Simulation summary

monoclinic Cu₄Ru₂La₃ in C2/m by DFT-r2SCAN => reflectance (450 nm) 57 %, reflectance (550 nm) 59 %, reflectance (633 nm) 60 %, reflectance (650 nm) 60 %
orthorhombic RuNbAs in Pnma by DFT-r2SCAN => reflectance (450 nm) 56 %, reflectance (550 nm) 58 %, reflectance (633 nm) 57 %, reflectance (650 nm) 57 %
tetragonal Al₂Ni₂Y in I4/mmm by DFT-r2SCAN => reflectance (450 nm) 44 %, reflectance (550 nm) 59 %, reflectance (633 nm) 63 %, reflectance (650 nm) 63 %
orthorhombic Cu₃Pt₂Pd₃ in Immm by DFT-r2SCAN => reflectance (450 nm) 62 %, reflectance (550 nm) 67 %, reflectance (633 nm) 71 %, reflectance (650 nm) 72 %
Rb3LiTl2F9 in P-3m1 by DFT-r2SCAN => reflectance (450 nm) 3 %, reflectance (550 nm) 5 %, reflectance (633 nm) 9 %, reflectance (650 nm) 9 %
ScSnTe3 in P21/m by r2SCAN+rVV10 => reflectance (450 nm) 39 %, reflectance (550 nm) 37 %, reflectance (633 nm) 36 %, reflectance (650 nm) 36 %
tetragonal PdTi₃C in I4/mcm by DFT-r2SCAN => reflectance (450 nm) 54 %, reflectance (550 nm) 46 %, reflectance (633 nm) 49 %, reflectance (650 nm) 50 %
orthorhombic AuSc₂As in Cmcm by DFT-r2SCAN => reflectance (450 nm) 44 %, reflectance (550 nm) 45 %, reflectance (633 nm) 44 %, reflectance (650 nm) 43 %
CaLa2Ir9 in R-3m by DFT-r2SCAN => reflectance (450 nm) 59 %, reflectance (550 nm) 60 %, reflectance (633 nm) 64 %, reflectance (650 nm) 64 %
cubic Co₅CuS₈ in F4̄3m by DFT-r2SCAN => reflectance (450 nm) 41 %, reflectance (550 nm) 42 %, reflectance (633 nm) 41 %, reflectance (650 nm) 40 %
tetragonal SnIr₅Ca₂Si₂ in P4/mbm by DFT-r2SCAN => reflectance (450 nm) 45 %, reflectance (550 nm) 59 %, reflectance (633 nm) 59 %, reflectance (650 nm) 59 %
orthorhombic Sn₃NiCa in Cmmm by DFT-r2SCAN => reflectance (450 nm) 51 %, reflectance (550 nm) 51 %, reflectance (633 nm) 51 %, reflectance (650 nm) 51 %
orthorhombic CuRhBa₂ in Amm2 by DFT-r2SCAN => reflectance (450 nm) 49 %, reflectance (550 nm) 47 %, reflectance (633 nm) 46 %, reflectance (650 nm) 46 %
orthorhombic MnCeH₅ in Cmcm by DFT-r2SCAN => reflectance (450 nm) 27 %, reflectance (550 nm) 25 %, reflectance (633 nm) 21 %, reflectance (650 nm) 21 %
orthorhombic Ni₃Tb₂B₆ in Cmmm by DFT-r2SCAN => reflectance (450 nm) 47 %, reflectance (550 nm) 50 %, reflectance (633 nm) 58 %, reflectance (650 nm) 59 %
Sc5CoZn4 in P4/mmm by DFT-r2SCAN => reflectance (450 nm) 46 %, reflectance (550 nm) 44 %, reflectance (633 nm) 46 %, reflectance (650 nm) 46 %
Y2RuAg in P4/mmm by DFT-r2SCAN => reflectance (450 nm) 44 %, reflectance (550 nm) 49 %, reflectance (633 nm) 52 %, reflectance (650 nm) 53 %
orthorhombic Ga₅Ag₅Sr₂ in Pmmm by DFT-r2SCAN => reflectance (450 nm) 61 %, reflectance (550 nm) 63 %, reflectance (633 nm) 61 %, reflectance (650 nm) 61 %
La8P3Te4S in R-3m by r2SCAN+rVV10 => reflectance (450 nm) 25 %, reflectance (550 nm) 23 %, reflectance (633 nm) 14 %, reflectance (650 nm) 13 %
rhombohedral In₄Y₃ in R3̄ by DFT-r2SCAN => reflectance (450 nm) 55 %, reflectance (550 nm) 57 %, reflectance (633 nm) 58 %, reflectance (650 nm) 58 %
tetragonal Al₄InAu₃La₂ in P4̄m2 by DFT-r2SCAN => reflectance (450 nm) 50 %, reflectance (550 nm) 51 %, reflectance (633 nm) 50 %, reflectance (650 nm) 50 %
CaY2In3 in P4/mmm by DFT-r2SCAN => reflectance (450 nm) 63 %, reflectance (550 nm) 63 %, reflectance (633 nm) 59 %, reflectance (650 nm) 58 %
monoclinic Y₄SiTeS₂ in P2/m by DFT-r2SCAN => reflectance (450 nm) 29 %, reflectance (550 nm) 31 %, reflectance (633 nm) 34 %, reflectance (650 nm) 33 %
orthorhombic Ba₃O₂F in Immm by DFT-r2SCAN => reflectance (450 nm) 2 %, reflectance (550 nm) 5 %, reflectance (633 nm) 67 %, reflectance (650 nm) 72 %
tetragonal Pd₂BaP₂ in P4/mmm by DFT-r2SCAN => reflectance (450 nm) 31 %, reflectance (550 nm) 31 %, reflectance (633 nm) 32 %, reflectance (650 nm) 32 %
hexagonal Al₃Th in P6₃/mmc by DFT-r2SCAN => reflectance (450 nm) 64 %, reflectance (550 nm) 66 %, reflectance (633 nm) 65 %, reflectance (650 nm) 65 %
Hf2CuGe4 in Cmcm by DFT-r2SCAN => reflectance (450 nm) 50 %, reflectance (550 nm) 57 %, reflectance (633 nm) 58 %, reflectance (650 nm) 58 %
HfZr5Si4 in P4/m by DFT-r2SCAN => reflectance (450 nm) 43 %, reflectance (550 nm) 48 %, reflectance (633 nm) 51 %, reflectance (650 nm) 51 %
cubic FeSc₃La in Pm3̄m by DFT-r2SCAN => reflectance (450 nm) 58 %, reflectance (550 nm) 58 %, reflectance (633 nm) 56 %, reflectance (650 nm) 55 %
Y2Rh3CuGa4 in P-4m2 by DFT-r2SCAN => reflectance (450 nm) 53 %, reflectance (550 nm) 49 %, reflectance (633 nm) 60 %, reflectance (650 nm) 62 %
Mg2RhGa6 in P-3m1 by DFT-r2SCAN => reflectance (450 nm) 61 %, reflectance (550 nm) 65 %, reflectance (633 nm) 64 %, reflectance (650 nm) 65 %
Y8CAs4S3 in R-3m by DFT-r2SCAN => reflectance (450 nm) 28 %, reflectance (550 nm) 29 %, reflectance (633 nm) 27 %, reflectance (650 nm) 27 %